Computed values

DFT (r2SCAN) gives FeSbO₄ (iron antimonate) (space group I4₁md, no. 109) a mean electron mass of 0.60 electron masses.